First-principles data

With r2SCAN+rVV10, we obtain for triclinic C6H7N3OS (P-1, No. 2) a me* of 7.00 m_0. Calculations on monoclinic Zr6C3ON2 (C2/m, No. 12) with r²SCAN yield a reflection dip wavelength λ_dip of 460 nm and a dip reflectance of 19 %.